Simulation summary

Sn₃Ge₃Se₅Te [P4mm, No. 99], biaxially strained by -0.8% in the (001) plane / r2SCAN / strain energy E_s 1.673 meV per atom / average in-plane normal stress (+ tensile, − compressive) -1.171 GPa